Calculated properties

Task: estimate the PBEsol+DMFT result for CrZrTaC$_3$ (Imm2, no. 44).
Answer: largest lasting moment of a d shell in the paramagnet 1.685 μB and largest instantaneous moment of a d shell 2.428 μB

Q: What does PBEsol+DMFT give for BaSr2RuSb2O6 (P3m1) (+1% biaxial strain in the (0001) plane)?
A: The largest lasting moment of a d shell in the paramagnet is 0.044 μB, the largest instantaneous moment of a d shell is 1.009 μB and the mass enhancement of the quasiparticles is 1.036.

Task: estimate the PBEsol+DMFT result for L12 Fe$_3$Ge (biaxially strained by +2% in the (001) plane).
Answer: largest lasting moment of a d shell in the paramagnet 2.005 μB and largest instantaneous moment of a d shell 2.429 μB

Q: What does PBEsol+DMFT give for Nb$_2$MoZn (P4/mmm, no. 123)?
A: The largest lasting moment of a d shell in the paramagnet is 0.082 μB, the largest instantaneous moment of a d shell is 1.758 μB and the mass enhancement of the quasiparticles is 1.096.